Calculated properties

r2SCAN+rVV10 gives CsZr$_{3}$TiN$_{5}$ (R3m, #160) a conventional cell volume (hexagonal axes, 30 atoms) of 404.4 Å³. PBEsol predicts that AlAgMo₂O₈ (P3̄m1) has a volume of the unit cell (Z = 1) of 167.5 Å³. rev-vdW-DF2 gives Cs2Au3Br (P-3m1) a unit-cell volume of 214.3 Å³ and a number of formula units Z of 1. PBEsol gives BaSeAs$_{2}$O$_{8}$ (C2/m, #12) a cell volume (Z = 2) of 360.6 Å³. optB86b-vdW predicts that rhombohedral arsenic has a unit cell volume (hexagonal axes) of 131.5 Å³ and a number of atoms in the cell of 6. HSE06 gives Ag$_{2}$CdGeS$_{4}$ (Pna2$_{1}$, #33) a unit cell volume of 746.9 Å³, a number of atoms in the cell of 32 and a volume per atom of 23.34 Å³. rev-vdW-DF2 predicts that TaMoS4 (P-6m2) has a cell volume V of 111.6 Å³ and a number of formula units Z of 1. PBEsol gives Sn$_{2}$GeSiO$_{8}$ (Cmm2, #35) a unit cell volume of 247.6 Å³, a number of formula units Z of 2 and a volume per atom of 10.32 Å³. MACE-MPA-0 (machine-learned potential) predicts that calcite-type aluminium orthoborate (R$\bar{3}$c, #167) has a unit cell volume (hexagonal axes) of 247.5 Å³, a number of atoms in the cell of 30 and a volume per atom of 8.250 Å³. r2SCAN+D4 predicts that LiUO2(AsO4)·4H2O (P4/n) has a conventional cell volume of 447.3 Å³ and a number of atoms in the cell of 42. SevenNet-l3i5 (machine-learned potential) predicts that K$_{2}$SrPb$_{2}$Se$_{4}$ (C2/m, #12) has a volume of the conventional unit cell (18 atoms) of 632.6 Å³. PET-OMat-S (machine-learned potential) predicts that SnGe2STe2 (Cm) has a unit-cell volume (Z = 2) of 332.9 Å³ and a volume per atom of 27.74 Å³. PET-OMat-S (machine-learned potential) gives MgAuBi (P4/nmm, #129) a unit cell volume of 148.4 Å³ and a number of atoms in the cell of 6. r2SCAN+rVV10 predicts that cesium hexabromobismuthate(III) (P4$_{2}$/m, #84) has a conventional cell volume of 768.0 Å³ and a number of formula units Z of 2. PET-OMat-S (machine-learned potential) gives LaPdCu$_{2}$ (R3m, #160) a unit cell volume (hexagonal axes, Z = 3) of 235.4 Å³. HSE06 gives LaFeC (P4/nmm, #129) a unit cell volume (6 atoms) of 103.2 Å³.